crystal & space group & method & remark & result \\
\hline
Tc4Pt2H & Cm & r²SCAN & - & total spin moment 0.00 μB per formula unit \\
Y3AlO & Pm-3m & r²SCAN & - & magnetic moment 0.00 μB per formula unit \\
Y2ScRhSe6 & P21/c & r²SCAN & - & total magnetic moment per formula unit 0.00 μB \\
orthorhombic silicon diarsenide & - & r2SCAN+rVV10 & - & magnetic moment 0.00 μB/formula unit \\
NaBaPtSb & F-43m & r²SCAN & - & net magnetic moment 0.00 μB per formula unit \\
lithium magnesium germanate & Pc & r²SCAN & - & total magnetic moment per formula unit 0.00 μ_B \\
Sc3Au3Sb4 & I-43d & r²SCAN & - & magnetic moment 0.00 μB per formula unit \\
Y5S4Br & I4/m & r²SCAN & - & magnetic moment 0.00 μB/formula unit \\
MnCr2TiO6 & R3 & GGA-PBEsol & - & total spin moment per formula unit 1.0 μB \\
Ti3Se4 & C2/m & r²SCAN & the magnetic order is undecided & total magnetic moment 0.00 μB/formula unit \\
Ti3CoPd2 & P4/mmm & SOGGA & - & total magnetic moment 0.49 μB per formula unit \\
K2Co2B2O7 & P-31c & PBE+U & - & net magnetic moment 0.00 μB per formula unit \\
CrICl & Pmmn & r2SCAN+rVV10 & - & magnetic moment 0.00 μB per formula unit \\
Sr2In2O5 & Pbcm & r²SCAN & - & M_tot 0.00 μB per formula unit \\
Zr2TiNi2 & Pnnm & r²SCAN & - & total magnetic moment 0.00 μB/formula unit \\
Ca6GeO8 & Fm-3m & r2SCANh & - & total spin moment 0.00 μB/formula unit \\